1. double perovskite Ba2NiMoO6 (space group Fm-3m): r²SCAN magnetic moment 0.00 μB per atom
2. CoZrO₃ (space group #148): r²SCAN magnetic moment 0.60 μB per atom
3. BaPd3S4 (space group Pm-3n): r²SCAN+rVV10 magnetic moment 0.00 μB per atom
4. Hf₃S₅ (space group #12): r²SCAN+rVV10 magnetic moment 0.00 μB per atom
5. V₆NiAs (space group #200): r²SCAN magnetic moment 0.41 μB per atom
6. MgInSi (space group #139): r²SCAN magnetic moment 0.00 μB per atom
7. Eu₂TaN₃ (space group #36): r²SCAN magnetic moment 2.33 μB per atom
8. CaMg₁₄Co (space group #187): r²SCAN magnetic moment 0.10 μB per atom
9. Hf₂MnPt₉ (space group #123): HISS magnetic moment 0.51 μB per atom
10. ZnGa₂HfS₆ (space group #12): r²SCAN magnetic moment 0.00 μB per atom
11. Ba2La2Mn4O11 (space group Cmmm): r²SCAN+U magnetic moment 0.00 μB per atom
12. Y6IrSb2 (space group P-62m): r²SCAN+rVV10 magnetic moment 0.37 μB per atom
13. Cs4MnF6 (space group R-3c): r²SCAN+U magnetic moment 0.45 μB per atom
14. Nb₂V₄Fe₃N₃ (space group #15): r²SCAN magnetic moment 0.00 μB per atom
15. RbErTe₂ (space group #166), using the KErTe₂ cell parameters: HISS magnetic moment 0.75 μB per atom
16. Sc₂NpO₆ (space group #136): r²SCAN magnetic moment 0.00 μB per atom
17. ordered ZnSn₀.₅Ge₀.₅N₂ (space group #31): r²SCANh magnetic moment 0.00 μB per atom
18. Co₂CuSi₂ (space group #127): r²SCAN magnetic moment 0.00 μB per atom
19. ZrCoSi (space group #62): r²SCAN (remark: the magnetic order is undecided) magnetic moment 0.27 μB per atom
20. pyrite-type manganese ditelluride: r²SCAN+rVV10 (remark: in its own antiferromagnetic order) magnetic moment 0.00 μB per atom
21. ordered Cs₀.₅K₀.₅EuSb (space group #99): r²SCAN+rVV10 magnetic moment 2.33 μB per atom
22. MnPdSeS3 (space group Cm), +1.6% uniaxial strain along [010], other dimensions held: HSE06 magnetic moment 0.50 μB per atom
23. Fe₃Zn (space group #166): PBEsol magnetic moment 1.71 μB per atom
24. Na₂NiBr₄ (space group #65): r²SCAN+U+rVV10 magnetic moment 0.00 μB per atom
25. Ba2Si5N8 (space group Pmn21): HSE06 magnetic moment 0.00 μB per atom
26. Cr(PO₄)F (space group #15): r²SCAN+U magnetic moment 0.29 μB per atom
27. WFeIr₂(100) slab (space group #139), 7.7 Å slab: PBEsol magnetic moment 0.49 μB per atom
28. MnFe₂Al₄ (space group #166): revTPSS (remark: not the ground state) magnetic moment 0.76 μB per atom
29. Y₂Fe₃Si₄ (space group #63): r²SCAN (remark: the magnetic order is undecided) magnetic moment 0.00 μB per atom
30. Ca₃Ni₂O₆ (space group #139): r²SCAN magnetic moment 0.00 μB per atom
31. Ti₃ON (space group #148): r²SCAN magnetic moment 0.00 μB per atom
32. Fe₅Ge (space group #123): r²SCAN+rVV10 magnetic moment 2.14 μB per atom